Computed values

With r2SCAN+rVV10, we obtain for monoclinic CoSb₂ (temperature: 300) a 4ph scattering rate Γ_4ph normalised by the total rate for heat-carrying modes at 300 K (BTE with r2SCAN force constants) of 3.2 % and a Λ_50 at 300 K (phonon BTE, r2SCAN) of 90.0 nm.
With r2SCAN+rVV10, we obtain for Ag1 Ba9 Cd4 Sb9 [Pmc2₁] (temperature: 300) a 4ph scattering rate Γ_4ph normalised by the total rate for heat-carrying modes at 300 K (BTE with r2SCAN force constants) of 8.1 % and a Λ_50 at 300 K (phonon BTE, r2SCAN) of 20.2 nm.